Simulation summary

r2SCAN+D3(BJ)-ATM gives Ti2VSe6 [C2/m] a cell volume (18 atoms) of 398.7 Å³ and a volume per atom of 22.15 Å³.
r2SCAN+U+rVV10 predicts that V(AsO4)F [C2/m, monoclinic] has a cell volume (28 atoms) of 371.3 Å³.
r2SCAN+rVV10 gives bismuth selenochloride [Pnma, orthorhombic] a cell volume (12 atoms) of 318.8 Å³.
PBEsol gives zirconium dibromide [Fm-3m, cubic] a cell volume of 287.0 Å³ and a number of atoms in the cell of 12.
PBE predicts that NbSiC2 [P-4m2, tetragonal] has a cell volume of 49.91 Å³ and a number of formula units Z of 1.
r2SCAN predicts that Sr2HfGeO6 [I4/m, tetragonal] has a cell volume (Z = 2) of 246.0 Å³ and a volume per atom of 12.30 Å³.
r2SCAN predicts that TaVGe2 [Cmcm, orthorhombic] has a cell volume of 252.6 Å³ and a number of atoms in the cell of 16.
optB88-vdW gives PdAlO2 [R-3m, rhombohedral] a cell volume (hexagonal axes) of 128.6 Å³, a number of atoms in the cell of 12 and a volume per atom of 10.71 Å³.
PBEsol gives Y2Pt3Cu [P63/mmc, hexagonal] a cell volume of 211.9 Å³ and a number of atoms in the cell of 12.
PBEsol predicts that In4Al2NSb5 [Pm, monoclinic] has a cell volume (Z = 1) of 346.9 Å³.
r2SCAN+U gives Li2AlVO4 [Imma] a cell volume of 273.0 Å³ and a number of formula units Z of 4.
r2SCAN+rVV10 predicts that molybdenum dichloride dioxide [Fmm2, orthorhombic] has a cell volume (20 atoms) of 417.2 Å³.
r2SCAN predicts that CoRu3Sb9Te3 [R-3] has a cell volume (hexagonal axes) of 2387 Å³ and a number of atoms in the cell of 96.
r2SCAN predicts that Ti3TaAl2C2 [P3m1, trigonal] has a cell volume (8 atoms) of 111.4 Å³ and a volume per atom of 13.92 Å³.
PET-OMat-S (machine-learned potential) gives SrSiVSbO8 [P3, trigonal] a cell volume of 164.7 Å³, a number of formula units Z of 1 and a volume per atom of 13.72 Å³.
HSE06 gives KZrO3 [C2/m] a cell volume of 289.1 Å³ and a number of formula units Z of 4.
r2SCAN gives PuCu6Al6 [Immm, orthorhombic] a cell volume (Z = 2) of 373.6 Å³.
PBE predicts that KSr2Ni8Sn3 [Pnnm, orthorhombic] has a cell volume of 553.0 Å³ and a number of formula units Z of 2.
MACE-MPA-0 (machine-learned potential) predicts that O2-type lithium cobalt oxide has a cell volume of 68.38 Å³ and a number of formula units Z of 2.
SevenNet-l3i5 (machine-learned potential) gives lanthanum scandate [P3m1, trigonal] a cell volume (5 atoms) of 71.22 Å³.
r2SCAN+rVV10 gives Sn4C2AsSe [P-6m2, hexagonal] a cell volume of 148.4 Å³ and a number of formula units Z of 1.
r2SCAN gives La3Cu2Sn7 [Cmmm, orthorhombic] a cell volume (24 atoms) of 613.9 Å³.
r2SCAN+rVV10 predicts that AuTh4Se3 [I4/mmm, tetragonal] has a cell volume of 427.7 Å³, a number of formula units Z of 2 and a volume per atom of 26.73 Å³.
MS-B86bl predicts that TiSi3C4 [P3m1] has a cell volume (8 atoms) of 89.23 Å³ and a volume per atom of 11.15 Å³.